First-principles data

[AM05] hexagonal AlTi2N in P63/mmc, (0001)-plane biaxial strain: -2%: volume = 12 Å³ per atom
[Boltzmann equation in r²SCAN] LiNbO3-type ZnTiO3 in R3c: mean lattice thermal conductivity in r2SCAN at 300 K = 5.3 W/(m K)
[DFT (r2SCAN)] Hg2As3Br in C2/c: electron effective mass = 0.35 electron masses
[r²SCAN+rVV10] monoclinic TlSe3Cl in P2: density = 5.50 g/cm³, cohesive energy = 2.79 eV/atom
[linear response in PBEsol] tetragonal GaNi5P in P4/mmm: electron-phonon coupling λ = 0.08
[DFT (r2SCAN)] tetragonal PdHf2Sb3 in P-4m2: plasma energy in r2SCAN = 3.95 eV, resistivity at 300 K of a square wire 8 nm wide in r2SCAN = 50.6 μΩ cm, phonon-limited resistivity at 77 K by Ziman's formula in r2SCAN = 8.52 μΩ cm, rise of the phonon-limited resistivity with temperature at 300 K in r2SCAN = 0.35 % per K, Drude lifetime of the electrons at 300 K in r2SCAN = 7.3 fs, ratio of the highest to the lowest resistivity by direction in r2SCAN = 7.91
[r²SCAN+U] Ce2Yb7O10 in P2/m: density = 9.75 g/cm³, energy above competing phases = 68 meV/atom, states at Fermi level = 0.53 per eV per atom
[DFT (r2SCAN)] Ag, under 15 GPa pressure: phonon-limited resistivity at 300 K = 1 μΩ cm; vs experimental value: Ag (Fm-3m) at ambient pressure: resistivity 1.6 μΩ cm (bulk)
[DFT (LDA)] tetragonal Pd2Si in I4/mmm, neutral antisite silicon on the palladium sublattice, 24-atom supercell at +1.5% (001) epitaxial strain: density of states within about 0.4 eV of the Fermi level = 0.454 states/eV per atom
[DFT (r2SCAN)] GdCo2Ni2B in Cmm2: volume = 12 Å³ per atom
[r²SCAN+rVV10] K2TlPaTe4 in I-42m: energy above competing phases = 193 meV/atom
[PET-MAD-S 1.6 (machine-learned potential)] hexagonal close-packed Re, ε_biax = +2.4% in the (0001) plane, all other strains zero: lowest optical phonon at the zone centre (negative if imaginary) = 97.28 cm⁻¹